Calculated properties

Formula	Symmetry	Functional	Remark	Total magnetic moment [μB per formula unit]
monoclinic CI₂OPt	C2/c, no. 15	r2SCAN+rVV10	-	0.00
tetragonal magnesium ruthenium oxide MgRuO₄	I4₁/a, no. 88	HSE06	another spin order may be lower	2.00
monoclinic CrFO	P2₁/c, no. 14	r2SCAN+U	-	0.00
tetragonal iron(II) molybdate (FeMoO₄)	P-42₁m, no. 113	r2SCAN+U	-	0.00
trigonal iridium ditelluride (IrTe₂)	P-3m1, no. 164	r2SCAN+rVV10	-	0.00
Cs2AgSbBr6 double perovskite	Fm-3m	r2SCAN+rVV10	-	0.00
trigonal NaGd(SO₄)₂·H₂O	P3₂21, no. 154	r2SCAN+rVV10	the magnetic order is undecided	7.00
monoclinic bismuth magnesium iridium oxide Bi₂MgIrO₆	P2₁/c, no. 14	r2SCAN	-	1.0